{"compound": "NaTlS3", "space_group": "Cmc21, #36", "method": "r2SCAN with spin-orbit coupling", "VB-edge spin splitting Δ_v from r2SCAN [meV]": 20, "r²SCAN spin-splitting energy ΔE at the CBM [meV]": 211, "valence-band-edge valley splitting calculated with r²SCAN [meV]": 20}